DFT results

With GGA-PBEsol, we obtain for Cd4HgSeTe4 in P1 a unit-cell volume (10 atoms) of 330.3 Å³.
With PET-OMat-S (machine-learned potential), we obtain for SnTe in I41md a cell volume of 266.6 Å³ and a number of atoms in the cell of 8.
Calculations on RbKPtH2 in R3m with r2SCAN+rVV10 yield a unit cell volume (hexagonal axes) of 391.7 Å³ and a number of formula units Z of 3.
With r2SCAN+rVV10, we obtain for K2S3 in Cmc21 a volume of the unit cell of 526.8 Å³ and a number of formula units Z of 4.
With GGA-PBEsol, we obtain for Sc3CuCd3Si2 in P-62m a unit cell volume (Z = 1) of 163.0 Å³ and a volume per atom of 18.11 Å³.
Calculations on TlWSe2Cl in Pca21 with r2SCAN+rVV10 yield a cell volume V (20 atoms) of 486.2 Å³.
With r2SCAN+rVV10, we obtain for RbNbCl6 in F-43m a unit cell volume of 963.2 Å³ and a number of atoms in the cell of 32.
With r²SCAN, we obtain for Mg2Pd5Te in Pbam a cell volume V (16 atoms) of 259.4 Å³.